Computed values

Crystal	Symmetry	Theory	Real part of the dielectric function at 633 nm	Optical dielectric constant (imaginary part, 633 nm)
AgBaMgSn₂	I4̄m2	r2SCAN	4.7	14
Rh2CrSi	I4/mmm	r2SCAN	17	38
Zr6C3O2N	C2/m	r2SCAN	-9.7	8.2
As₂CSc₅	Pbam	r2SCAN	3.4	8.7
InNi₂Sn₄Y₄	C2/m	r2SCAN	4.0	20
Al₄CaPd₂Y	Amm2	r2SCAN	-2.4	18
InSbSe₄	P2/m	r2SCAN+rVV10	8.1	4.5
Ba2CoRhO6	I4/mmm	r2SCAN+U	2.1	8.8
Ba₂In₃Pt₂	C2/m	r2SCAN	-3.9	19
AgPtBr2F4	C2/m	r2SCAN	3.6	2.7
AlGe	Cm	r2SCAN	11	11
hexagonal Bi₂Ge₂Te₅	-	r2SCAN+rVV10	13	55
HfNb₂Pd₉	I4/mmm	r2SCAN	15	27
Al₃NbTi₄	P4/mmm	r2SCAN	0.84	31
Y7Pt2S2	Imm2	r2SCAN	0.77	13
Al₅CoNi₄	P4/mmm	r2SCAN	-0.56	7.5
Ag₂AuCa₄Zn	R3̄m	r2SCAN	-4.0	5.6
Y5Ag2Ga2	Cmce	r2SCAN	-4.4	13
BaRhPtBi2	P21/m	r2SCAN+rVV10	-3.9	12
Cu3AsO4	I-42m	r2SCAN	3.4	3.4
Ni5Ga6	Immm	r2SCAN	-0.52	13
lacunar spinel GaSe₈V₄	F4̄3m	r2SCAN	14	9.8
Cd₅Rh₂	Pbam	r2SCAN	-0.57	13
CaAg2BiSb	P4/nmm	r2SCAN+rVV10	11	17